Ca2CuP2O8 [C2/m] was studied in r²SCAN+U, where its unit cell volume (Z = 2) equals 333.3 Å³.